Computed values

compound & space group & lab value & theory & remark & result \\
\hline
L12 Pt$_3$Sc & - & - & r2SCAN meta-GGA & - & maximum phonon frequency 267 cm-1; average phonon frequency 147 cm-1; Debye temperature from the mean lattice vibrational frequency 281 K; widest phononic band gap 35 cm-1; zero-point energy (ZPE) 27.3 meV per atom; constant-volume specific heat capacity at 298 K 0.151 J g⁻¹ K⁻¹ \\
Ag$_3$F$_5$ & C2/m & - & r2SCAN meta-GGA & has imaginary modes; may be too low, without LO-TO splitting & maximum phonon frequency 478 cm-1 \\
ZrS$_2$ (zirconium disulphide) & Fd$\bar{3}$m & - & r2SCAN meta-GGA & - & maximum phonon frequency 350 cm-1; zone-center wavenumber ν$_{LO}$ of the highest longitudinal mode 343 cm-1; average phonon frequency 214 cm-1; Debye temperature from the mean lattice vibrational frequency 411 K; widest phononic band gap 23 cm-1; zero-point energy (ZPE) 39.8 meV per atom \\
SbTeSe & C2/m & - & r²SCAN+rVV10 & may be too low, without LO-TO splitting & maximum phonon frequency 232 cm-1 \\
Sc$_4$N$_2$S$_3$ & C2/m & - & r2SCAN meta-GGA & - & maximum phonon frequency 794 cm-1; zone-center wavenumber ν$_{LO}$ of the highest longitudinal mode 794 cm-1; average phonon frequency 301 cm-1; Debye temperature from the mean lattice vibrational frequency 578 K; widest phononic band gap 71 cm-1; zero-point energy (ZPE) 56.0 meV per atom \\
Ba2Cu3RhF12 & R-3m & - & r2SCAN meta-GGA & may be too low, without LO-TO splitting & maximum phonon frequency 570 cm-1 \\
2H delafossite silver aluminium oxide & - & - & r2SCAN meta-GGA & - & maximum phonon frequency 820 cm-1; zone-center wavenumber ν$_{LO}$ of the highest longitudinal mode 820 cm-1; average phonon frequency 391 cm-1; Debye temperature from the mean lattice vibrational frequency 750 K; widest phononic band gap 0 cm-1; zero-point energy (ZPE) 72.7 meV per atom \\
ZnTmCsTe$_3$ & Cmcm & - & r²SCAN+rVV10 & - & maximum phonon frequency 200 cm-1; zone-center wavenumber ν$_{LO}$ of the highest longitudinal mode 200 cm-1; average phonon frequency 96 cm-1; Debye temperature from the mean lattice vibrational frequency 185 K; widest phononic band gap 0 cm-1; zero-point energy (ZPE) 17.9 meV per atom \\
VNiAg$_2$S$_4$ & P$\bar{4}$2m & - & r2SCAN meta-GGA & has imaginary modes; may be too low, without LO-TO splitting & maximum phonon frequency 437 cm-1 \\
Pd$_3$As$_2$O$_8$ & P$\bar{1}$ & - & r2SCAN meta-GGA & - & maximum phonon frequency 899 cm-1; zone-center wavenumber ν$_{LO}$ of the highest longitudinal mode 899 cm-1; average phonon frequency 383 cm-1; Debye temperature from the mean lattice vibrational frequency 734 K; widest phononic band gap 60 cm-1; zero-point energy (ZPE) 71.1 meV per atom \\
Al$_8$Fe$_4$Hf & I4/mmm & - & r2SCAN meta-GGA & - & maximum phonon frequency 460 cm-1; average phonon frequency 258 cm-1; Debye temperature from the mean lattice vibrational frequency 495 K; widest phononic band gap 18 cm-1; zero-point energy (ZPE) 48.0 meV per atom; constant-volume specific heat capacity at 298 K 0.457 J g⁻¹ K⁻¹ \\
AgPdCrO4 & Imma & - & r²SCAN+U & - & maximum phonon frequency 610 cm-1; average phonon frequency 359 cm-1; Debye temperature from the mean lattice vibrational frequency 689 K; widest phononic band gap 0 cm-1; zero-point energy (ZPE) 66.8 meV per atom; constant-volume specific heat capacity at 298 K 0.402 J g⁻¹ K⁻¹ \\
IrZnSr$_2$O$_6$ & I4/m & - & r2SCAN meta-GGA & - & maximum phonon frequency 767 cm-1; average phonon frequency 299 cm-1; Debye temperature from the mean lattice vibrational frequency 574 K; widest phononic band gap 111 cm-1; zero-point energy (ZPE) 55.7 meV per atom; constant-volume specific heat capacity at 298 K 0.385 J g⁻¹ K⁻¹ \\
CuCl & Pa-3 & CuCl (sphalerite, F-43m): Debye temperature = 240 K (300 K) & r2SCAN meta-GGA & - & maximum phonon frequency 260 cm-1; average phonon frequency 144 cm-1; Debye temperature from the mean lattice vibrational frequency 276 K; widest phononic band gap 29 cm-1; zero-point energy (ZPE) 26.8 meV per atom; constant-volume specific heat capacity at 298 K 0.480 J g⁻¹ K⁻¹ \\
AlTiIr$_2$ & I4/mmm & - & r2SCAN meta-GGA & - & maximum phonon frequency 404 cm-1; average phonon frequency 200 cm-1; Debye temperature from the mean lattice vibrational frequency 383 K; widest phononic band gap 21 cm-1; zero-point energy (ZPE) 37.1 meV per atom; constant-volume specific heat capacity at 298 K 0.198 J g⁻¹ K⁻¹ \\
SnTa3S6 & P63/mcm & - & r2SCAN meta-GGA & - & maximum phonon frequency 379 cm-1; average phonon frequency 233 cm-1; Debye temperature from the mean lattice vibrational frequency 448 K; widest phononic band gap 111 cm-1; zero-point energy (ZPE) 43.4 meV per atom; constant-volume specific heat capacity at 298 K 0.258 J g⁻¹ K⁻¹ \\
NiErSi$_3$ & Cmmm & - & r2SCAN meta-GGA & - & maximum phonon frequency 485 cm-1; average phonon frequency 247 cm-1; Debye temperature from the mean lattice vibrational frequency 473 K; widest phononic band gap 24 cm-1; zero-point energy (ZPE) 45.9 meV per atom; constant-volume specific heat capacity at 298 K 0.351 J g⁻¹ K⁻¹ \\
Zn$_2$GeO$_4$ (zinc orthogermanate) & P4$_1$22 & - & r2SCAN meta-GGA & - & maximum phonon frequency 722 cm-1; average phonon frequency 368 cm-1; Debye temperature from the mean lattice vibrational frequency 705 K; widest phononic band gap 12 cm-1; zero-point energy (ZPE) 68.4 meV per atom; constant-volume specific heat capacity at 298 K 0.493 J g⁻¹ K⁻¹ \\
LaRh2Si2 & I4/mmm & Debye temperature = 330 K & r2SCAN meta-GGA & - & maximum phonon frequency 368 cm-1; average phonon frequency 211 cm-1; Debye temperature from the mean lattice vibrational frequency 405 K; widest phononic band gap 37 cm-1; zero-point energy (ZPE) 39.3 meV per atom; constant-volume specific heat capacity at 298 K 0.282 J g⁻¹ K⁻¹ \\
Zr9Mo4O3 & P63/mmc & - & r2SCAN meta-GGA & - & maximum phonon frequency 472 cm-1; average phonon frequency 213 cm-1; Debye temperature from the mean lattice vibrational frequency 408 K; widest phononic band gap 85 cm-1; zero-point energy (ZPE) 39.6 meV per atom; constant-volume specific heat capacity at 298 K 0.288 J g⁻¹ K⁻¹ \\
MnMgSe$_2$ & P$\bar{4}$m2 & - & r²SCAN+rVV10 & - & maximum phonon frequency 336 cm-1; zone-center wavenumber ν$_{LO}$ of the highest longitudinal mode 333 cm-1; average phonon frequency 173 cm-1; Debye temperature from the mean lattice vibrational frequency 332 K; widest phononic band gap 33 cm-1; zero-point energy (ZPE) 32.2 meV per atom \\
BaTm2O4 & Pnma & - & r2SCAN meta-GGA & - & maximum phonon frequency 587 cm-1; average phonon frequency 273 cm-1; Debye temperature from the mean lattice vibrational frequency 523 K; widest phononic band gap 19 cm-1; zero-point energy (ZPE) 50.7 meV per atom; constant-volume specific heat capacity at 298 K 0.274 J g⁻¹ K⁻¹ \\
Lu$_2$O$_2$S (lutetium oxysulphide) & P$\bar{3}$m1 & - & r2SCAN meta-GGA & - & maximum phonon frequency 561 cm-1; zone-center wavenumber ν$_{LO}$ of the highest longitudinal mode 558 cm-1; average phonon frequency 279 cm-1; Debye temperature from the mean lattice vibrational frequency 534 K; widest phononic band gap 0 cm-1; zero-point energy (ZPE) 51.8 meV per atom \\
Hf$_2$CaF$_{11}$ & Ibam & - & r2SCAN meta-GGA & has imaginary modes; may be too low, without LO-TO splitting & maximum phonon frequency 626 cm-1 \\
Bi12VO20 & I23 & - & r²SCAN+U & may be too low, without LO-TO splitting & maximum phonon frequency 761 cm-1 \\
TiMnSr$_2$O$_6$ & P4/mmm & - & r²SCAN+U & - & maximum phonon frequency 837 cm-1; average phonon frequency 331 cm-1; Debye temperature from the mean lattice vibrational frequency 635 K; widest phononic band gap 153 cm-1; zero-point energy (ZPE) 61.6 meV per atom; constant-volume specific heat capacity at 298 K 0.529 J g⁻¹ K⁻¹ \\
RhYSr$_3$O$_6$ & R$\bar{3}$c & - & r2SCAN meta-GGA & - & maximum phonon frequency 600 cm-1; zone-center wavenumber ν$_{LO}$ of the highest longitudinal mode 600 cm-1; average phonon frequency 292 cm-1; Debye temperature from the mean lattice vibrational frequency 560 K; widest phononic band gap 9 cm-1; zero-point energy (ZPE) 54.3 meV per atom \\